Calculated properties

r²SCAN+rVV10 predicts that Li2Po (space group Fm-3m) has a cell volume V (12 atoms) of 295.2 Å³.
PET-OMAD-S (machine-learned potential) gives V3Mo (space group Fm-3m) a volume of the conventional unit cell of 215.5 Å³ and a number of formula units Z of 4.
GGA-PBEsol gives Ge4ScV4Zr3 (space group I4mm, #107) a unit cell volume (24 atoms) of 394.5 Å³ and a volume per atom of 16.44 Å³.
GGA-PBE predicts that C3Si5 (space group R3m, #160) has a unit-cell volume (hexagonal axes, Z = 3) of 296.5 Å³ and a volume per atom of 12.36 Å³.
PET-MAD-S 1.6 (machine-learned potential) predicts that rock-salt CHf (space group Fm-3m, #225) has a unit cell volume (8 atoms) of 100.0 Å³.
PET-MAD-S 1.6 (machine-learned potential) gives CaSb2Zn2 (space group P-3m1, #164) a cell volume V (5 atoms) of 127.3 Å³.
GGA-PBE predicts that ZrHf3N4 (space group Pm-3m) has a cell volume of 95.23 Å³ and a number of atoms in the cell of 8.
r²SCAN+rVV10 predicts that C36H36N2Si2 (space group P-1, #2) has a cell volume V (76 atoms) of 747.1 Å³.
r²SCAN predicts that GaIr4Si3Sr2 (space group P-4m2, #115) has a unit cell volume (10 atoms) of 178.2 Å³.
HSE gives MgN2Sn (space group Pbam, #55) a volume of the unit cell of 223.7 Å³ and a number of formula units Z of 4.
HSE gives CsNaS2Zn (space group C2/c, #15) a unit cell volume (20 atoms) of 534.2 Å³.
r²SCAN+U gives O5TiV2 (space group Cc, #9) a volume of the conventional unit cell of 335.7 Å³ and a number of formula units Z of 4.
GGA-PBE predicts that BiNaO6Ti2 (space group R3, #146) has a volume of the unit cell (hexagonal axes) of 364.5 Å³, a number of atoms in the cell of 30 and a volume per atom of 12.15 Å³.
optB86b-vdW predicts that ClSSc (space group Pmmn, #59) has a cell volume of 137.3 Å³, a number of formula units Z of 2 and a volume per atom of 22.88 Å³.
rev-vdW-DF2 predicts that hcp Pt (space group P63/mmc) has a volume of the conventional unit cell (2 atoms) of 31.02 Å³.
r²SCAN gives W2Sn (space group P4/nmm) a volume of the unit cell (Z = 2) of 115.4 Å³ and a volume per atom of 19.24 Å³.
PBE0+SOC predicts that AsGa3PSb (space group C2221, #20) has a volume of the unit cell (Z = 4) of 570.0 Å³.
r²SCAN predicts that KMg12O10F5 (space group P4/mmm) has a volume of the conventional unit cell of 286.4 Å³, a number of atoms in the cell of 28 and a volume per atom of 10.23 Å³.
EAM (force field) predicts that AuCu2Pd3Pt2 (space group C2/m, #12) has a unit cell volume (16 atoms) of 227.2 Å³.
GGA-PBEsol gives ordered Pt2Ge0.5Si0.5 (space group P-6m2, #187) a unit cell volume (6 atoms) of 89.70 Å³ and a volume per atom of 14.95 Å³.
r²SCAN+D3(BJ)-ATM gives GaPdSn (space group F-43m, #216) a unit cell volume of 236.5 Å³ and a number of formula units Z of 4.
GGA-PBEsol predicts that Nb3Ta5 (space group P4/mmm, #123) has a volume of the conventional unit cell of 141.0 Å³ and a number of formula units Z of 1.
GGA-PBEsol gives GaInSTe2 (space group Cc, #9) a cell volume V (20 atoms) of 607.4 Å³.
GGA-PBEsol predicts that MnNb8 (space group I4/mmm, #139) has a cell volume V of 300.3 Å³ and a number of atoms in the cell of 18.
LDA predicts that AgAuHfLi2S4 (space group I222, #23) has a cell volume of 366.3 Å³ and a number of atoms in the cell of 18.
r²SCAN+rVV10 gives GaPSZn (space group R3m, #160) a volume of the conventional unit cell (hexagonal axes) of 474.0 Å³ and a number of atoms in the cell of 24.
GGA-PBEsol gives Ga2S3 (space group Imm2, #44) a unit cell volume (10 atoms) of 212.9 Å³ and a volume per atom of 21.29 Å³.
HSEsol predicts that Nb6AlSn (space group Pm-3) has a cell volume (8 atoms) of 139.4 Å³.
MACE-MPA-0 (machine-learned potential) predicts that Co3Zn (space group P4/mmm, #123) has a unit cell volume of 46.62 Å³, a number of atoms in the cell of 4 and a volume per atom of 11.66 Å³.
r²SCAN gives ordered Sn0.75Si0.25 (space group I-42d, #122) a unit cell volume (16 atoms) of 495.4 Å³.
r²SCAN+rVV10 gives BaIn2Bi (space group P4/mmm) a volume of the conventional unit cell (4 atoms) of 127.1 Å³ and a volume per atom of 31.77 Å³.
r²SCAN predicts that Er3Si4Zn4 (space group C2/m, #12) has a unit cell volume of 409.4 Å³, a number of formula units Z of 2 and a volume per atom of 18.61 Å³.